Crystal, Symmetry, Method, Current spin polarisation P [%]
Na4MnPu3Se8, "R-3m, rhombohedral", r2SCAN+rVV10, 100